DFT results

crystal  symmetry  system  theory  remark  result  measured
MgIn4Ga  C2/m, no. 12  -  DFT-r2SCAN  -  indium 5s occupation number per atom 1.3; occupied In 5s band centre relative to E_F -4.79 eV; indium 5p occupation number per atom 1.9; occupied In 5p band centre relative to E_F -3.65 eV; gallium 4s occupation number per atom 1.4; occupied Ga 4s band centre relative to E_F -5.05 eV  -
Ac2CrTeO8  P-1, no. 2  -  DFT-r2SCAN  -  average electron effective mass 19.00 m_e  -
CrSn4C5  P3m1  -  DFT-HSE06  doubtful: it includes the strain energy of another functional's geometry  heat of formation 0.83 eV atom⁻¹  -
type-II clathrate Ge  -  absolute temperature 300 K  DFT-r2SCAN  -  κ_L 25 W/mK; isotopically pure lattice thermal conductivity 28 W/mK; κ_L at 100 nm grain size 4.6 W/mK; thermal diffusivity α (lattice only) 17 mm²/s; volumetric heat capacity at constant volume 1.47 MJ/(m³ K); mode-heat-capacity-weighted average anharmonic linewidth as a percentage of frequency 0.35  Ge (diamond, Fd-3m): thermal conductivity 59.9 W/(m K) (300 K)